Simulation summary

Sn$_3$Ba$_4$O$_{10}$ in I4/mmm, at 600 K / r2SCAN meta-GGA / lattice thermal conductivity (a) 3.2 W/(m K) / lattice thermal conductivity (b) 3.2 W/(m K) / lattice thermal conductivity (c) 1.8 W/(m K)
ZnIrMg$_6$ in I4/mmm / r2SCAN meta-GGA / volume 18.7 Å³/atom
Au$_2$Ni$_7$ in P$\bar{3}$1m, neutral Ni antisite on the Au site, 27-atom cell, Au-rich / PET-OMat-S (machine-learned potential) / formation energy -0.58 eV
Cu$_4$Rh$_2$Ca in I4/mmm / r2SCAN meta-GGA / log moment slope with log volume 1.70 / hydrostatic bulk modulus 138 GPa
CuHfGe$_2$ in P4/nmm, (1 0 0)-oriented surface, CuHfGe2-terminated, with CuHfGe2 beneath / r2SCAN meta-GGA / work function 4.48 eV
TmCsO$_2$ in R$\bar{3}$m / LDA (VWN) / net magnetic moment 0.50 μB/atom
Rb2CaThO4 in P2/m, +3.6% biaxial strain in the (010) plane / DFT (PBEsol) / theoretical smallest direct gap 2.957 eV
GaAu$_2$Mn in Fm$\bar{3}$m, -1.2% uniaxial strain along [110] / HSE06 hybrid DFT / lowest optical phonon at the zone centre (negative if imaginary) 66.67 cm⁻¹
barium nickel oxide (BaNiO2) in P3121 / r²SCAN+U / net magnetic moment 0.50 μB/atom
MgGeP$_2$(001) (I$\bar{4}$2d)/InGaP$_2$(001) (P$\bar{4}$m2) [zincblende (100)] junction / r²SCAN+rVV10 / shortest distance across 2.34 Å
ThNCl in P4/nmm / r2SCAN meta-GGA / electrons per atom (filled shells, Cl 3p) 5.4 / band centre from the valence band top (filled shells, Cl 3p) -3.53 eV
Co$_2$AgLiO$_4$ in P6$_3$/mmc / r²SCAN+U / density 6.54 g/cm³ / energy above competing phases 3 meV/atom
AgNi$_2$Y$_6$ in Immm / r2SCAN meta-GGA / interband ε2 (3 eV) 11 / interband ε2 (5 eV) 4.7
InP, defect pair of an O atom occupying a P lattice site and a Se atom occupying a P lattice site / r2SCAN meta-GGA / lowest energy found relative to the nearest pair (charge +2, 5.91 Å apart) -0.07 eV
strontium zinc bismuth nitride (Sr2ZnBiN) in P21/m / r²SCAN+rVV10 / shear modulus 30.8 GPa / Young's modulus 76.1 GPa / Poisson ratio 0.24 / density 6.05 g/cm³ / hydrostatic bulk modulus 47.0 GPa / universal anisotropy index 0.28
Mg$_2$LiIO$_6$ in R3 / r2SCAN meta-GGA / volume 10.7 Å³/atom
InP$_3$ in R$\bar{3}$m, (01$\bar{1}$2)-oriented surface, terminated by 2 P, with P beneath / r2SCAN meta-GGA / surface energy 0.85 J/m2
TiHfCa$_2$O$_6$ in I4/m, at 3 GPa / G0W0+BSE / binding energy of the lowest direct exciton 0.521 eV / energy of the lowest bright exciton 4.586 eV / refractive index at 589 nm with excitons 2.237
AlCd$_2$AgS$_4$ in I$\bar{4}$2m, Mg atom occupying an Al lattice site / r²SCAN with HSE06 band edges (remark: further charges may be stable) / unpaired electrons (charge 0) 1 / unpaired electrons (charge -1) 0.00
SnAcRbSe$_3$ in P2$_1$/m / r²SCAN+rVV10 / theoretical least direct gap 1.26 eV / theoretical band gap with spin-orbit coupling 1.17 eV
HfO in P$\bar{6}$2m, (11$\bar{2}$2)-oriented surface / r2SCAN meta-GGA / surface energy 1.75 J/m2
4H-SiC in P63mc, Ta on Si's site, site 2a at 0 0 0, in the growth that favours it most / r²SCAN with HSE06 band edges (remark: further charges may be stable) / formation energy with Fermi level at valence band top (charge +1) 1.52 eV / formation energy with Fermi level at valence band top (charge 0) 3.87 eV / formation energy with Fermi level at valence band top (charge -1) 7.44 eV
CuCo$_3$Ti$_4$ in Pmmm / r2SCAN meta-GGA / net magnetic moment 0.21 μB/atom
cinnabar (HgS) in P3$_2$21, Cl atom occupying a S lattice site, in the growth that favours it most / r²SCAN+rVV10 with HSE06 band edges / formation energy with Fermi level at valence band top (charge +1) -0.57 eV / formation energy with Fermi level at valence band top (charge 0) 1.55 eV / formation energy with Fermi level at valence band top (charge -1) 2.90 eV
Ag$_2$Hf in P4/nmm, at 5 GPa / HSE06 hybrid DFT / lowest optical phonon at the zone centre (negative if imaginary) 69.11 cm⁻¹
Ga$_2$ZnCa in Cmcm / r2SCAN meta-GGA (remark: metallic, and in good metals electrons carry most of the heat) / electronic thermal conductivity by Wiedemann Franz at 300 K 25 W/(m K) / bulk over shear modulus 1.98 / longitudinal sound speed 4.31 km/s / transverse sound speed 2.37 km/s / mean sound speed 2.64 km/s / Debye temperature 293 K / minimum lattice thermal conductivity 0.70 W/(m K)
Mo$_2$VTiO$_6$ in R3 / DFT-LDA (remark: doubtful) / theoretical band gap 0.00 eV
YAu contact to InP(001) / r2SCAN meta-GGA / interface energy -1.07 J/m²
Cu2AlBSe4 in I-4 / r2SCAN meta-GGA / elastic constant (C16) -0.6 GPa
Fr3Ag2F9 in P-3m1 / r2SCAN meta-GGA / electrons per atom (filled shells, Ag 4d) 9.0 / band centre from the valence band top (filled shells, Ag 4d) -3.28 eV / electrons per atom (filled shells, F 2p) 5.6 / band centre from the valence band top (filled shells, F 2p) -1.95 eV
Pu$_2$TlS$_6$ in Immm / r2SCAN meta-GGA / site moments (Pu) 4.43 μB
HgTl$_3$Rb$_3$F$_8$ in R$\bar{3}$m / r2SCAN meta-GGA / electrons per atom (filled shells, Rb 4p) 6.0 / band centre from the valence band top (filled shells, Rb 4p) -8.60 eV / electrons per atom (filled shells, Tl 6s) 1.8 / band centre from the valence band top (filled shells, Tl 6s) -2.37 eV / electrons per atom (filled shells, Tl 6p) 0.5 / band centre from the valence band top (filled shells, Tl 6p) -2.61 eV